Simulation summary

At the r2SCAN meta-GGA level, the 189Os Mössbauer parameters of hexagonal TiOsP (#189) shows an Os IS (vs. 189Ir source) of 0.27 mm/s.

According to r2SCAN meta-GGA, the 189Os Mössbauer parameters of rhombohedral Fr4OsO6 (#167) has an Os IS (vs. 189Ir source) of -2.60 mm/s.

According to r2SCAN+rVV10, the 189Os Mössbauer parameters of monoclinic Hg2OsCl8 (#12) has an Os IS (vs. 189Ir source) of 0.84 mm/s.

According to r2SCAN meta-GGA, the 189Os Mössbauer parameters of monoclinic Cs2Tl3OsO6 (#12) has an Os IS (vs. 189Ir source) of -1.49 mm/s.